Simulation summary

Formula; Space group; Method; Maximum absolute site-projected moment within Cr spheres [μ_B]
trigonal K3CrAs2O8; P-3m1; HSE06; 2.48